{"formula": "Cs2K2H3Br", "sg": "Pmmm, orthorhombic", "xc": "PET-MAD-S 1.6 (machine-learned potential)", "cell volume [Å³]": 267.5, "number of formula units Z": 1, "volume per atom [Å³]": 33.44}
{"formula": "Mg3TaPd12", "sg": "P4/mmm", "xc": "r2SCAN", "volume of the unit cell (16 atoms) [Å³]": 243.4}
{"formula": "Y3Mn5Ni10", "sg": "P6mm, hexagonal", "xc": "r2SCAN+rVV10", "unit-cell volume (Z = 1) [Å³]": 256.9}
{"formula": "alpha-lithium amide", "xc": "HSE06", "unit cell volume [Å³]": 254.7, "number of atoms in the cell": 32}
{"formula": "Hf2NbAu", "sg": "P4/mmm, tetragonal", "xc": "HSE06", "unit cell volume (Z = 1) [Å³]": 78.78}
{"formula": "BaCd2P2", "sg": "P-3m1, trigonal", "xc": "PBEsol", "unit cell volume (Z = 1) [Å³]": 123.8, "volume per atom [Å³]": 24.76}
{"formula": "Ag4Sn2Se3STe2", "sg": "P1, triclinic", "xc": "PBEsol", "unit-cell volume [Å³]": 336.5, "number of formula units Z": 1}
{"formula": "Rb", "sg": "Im-3m", "xc": "PBEsol", "conventional cell volume [Å³]": 172.3, "number of atoms in the cell": 2}
{"formula": "Li2Pd3O7", "sg": "P-3c1", "xc": "r2SCAN", "unit-cell volume (Z = 4) [Å³]": 542.4, "volume per atom [Å³]": 11.30}
{"formula": "RuRh4Ga5", "sg": "P4/mmm, tetragonal", "xc": "r2SCAN", "volume of the unit cell [Å³]": 135.1, "number of atoms in the cell": 10}
{"formula": "Mn3Sn", "sg": "Fm-3m", "xc": "r2SCAN", "unit cell volume [Å³]": 261.4, "number of atoms in the cell": 16, "volume per atom [Å³]": 16.34}
{"formula": "LaMn2Si2", "sg": "I4/mmm", "xc": "PBEsol", "conventional cell volume [Å³]": 165.0, "number of atoms in the cell": 10}
{"formula": "HfZr2O", "sg": "Pnna, orthorhombic", "xc": "r2SCAN", "cell volume V [Å³]": 284.8, "number of atoms in the cell": 16, "volume per atom [Å³]": 17.80}
{"formula": "Ta4Mo3", "sg": "R-3m, rhombohedral", "xc": "EAM (force field)", "unit cell volume (hexagonal axes, Z = 3) [Å³]": 355.3}
{"formula": "V2RuNi3", "sg": "P4/mmm, tetragonal", "xc": "HSE06", "conventional cell volume [Å³]": 69.94, "number of atoms in the cell": 6, "volume per atom [Å³]": 11.66}
{"formula": "SnMoO2", "sg": "C2/m, monoclinic", "xc": "r2SCAN", "conventional cell volume (8 atoms) [Å³]": 117.2, "volume per atom [Å³]": 14.65}
{"formula": "Ra2SrUO6", "sg": "I4/m, tetragonal", "xc": "r2SCAN", "volume of the conventional unit cell [Å³]": 359.8, "number of atoms in the cell": 20, "volume per atom [Å³]": 17.99}
{"formula": "CdSe (cadmium selenide)", "sg": "R-3m, rhombohedral", "xc": "BEEF-vdW", "remark": "doubtful: it relaxed to a cell whose proportions differ from the given one's by over 8%", "volume of the unit cell (hexagonal axes, 12 atoms) [Å³]": 454.5}
{"formula": "RuCuAg", "sg": "I4mm", "xc": "PET-OMat-S (machine-learned potential)", "cell volume [Å³]": 86.79, "number of formula units Z": 2}
{"formula": "ZrVAl2", "sg": "P4/mmm, tetragonal", "xc": "PBEsol", "volume of the conventional unit cell (4 atoms) [Å³]": 65.17}
{"formula": "UGa2", "sg": "P6/mmm, hexagonal", "xc": "r2SCAN", "volume of the conventional unit cell [Å³]": 63.87, "number of formula units Z": 1}
{"formula": "Fr2Ni3Te4", "sg": "Fmmm", "xc": "r2SCAN", "cell volume V (36 atoms) [Å³]": 1191, "volume per atom [Å³]": 33.09}
{"formula": "Mg2InAl2", "sg": "P2/m, monoclinic", "xc": "PET-MAD-S 1.6 (machine-learned potential)", "unit cell volume (Z = 1) [Å³]": 100.4, "volume per atom [Å³]": 20.09}
{"formula": "Ni12Zn9Sn2Ge", "sg": "Pmmm, orthorhombic", "xc": "r2SCAN", "unit cell volume [Å³]": 294.0, "number of formula units Z": 1, "volume per atom [Å³]": 12.25}